Simulation summary

## cubic WMn$_{3}$C (Pm$\bar{3}$m)
r2SCAN results
magnetic moment: 0.01 μB per formula unit

## tetragonal Ba$_{2}$MoZnN (P4/mmm)
HISS results
remark: another spin order may be lower
magnetic moment: 2.23 μB per formula unit